1. Si3GeS4 (Cm): rVV10 volume of the unit cell 367.3 Å³, number of atoms in the cell 16
2. Au2MgSiTe4 (I-4): PET-MAD-S 1.6 (machine-learned potential) volume of the unit cell 487.4 Å³, number of atoms in the cell 16
3. HfTi₂InC (P4/mmm): LDA volume of the unit cell 77.35 Å³, number of atoms in the cell 5
4. TiCrMo (Imma): r2SCAN volume of the unit cell 180.2 Å³, number of formula units Z 4
5. CsAsBrF₃ (P1̄): r2SCAN volume of the unit cell (12 atoms) 293.6 Å³
6. Ca2NiN2 (I4/mmm): SevenNet-l3i5 (machine-learned potential) volume of the unit cell 156.6 Å³, number of formula units Z 2
7. Mg₂CdZnSe₄ (C2/m): SevenNet-l3i5 (machine-learned potential) volume of the unit cell 341.1 Å³, number of formula units Z 2, volume per atom 21.32 Å³
8. NbMo4 (Fmmm): PET-OMat-S (machine-learned potential) volume of the unit cell 325.1 Å³, number of atoms in the cell 20, volume per atom 16.25 Å³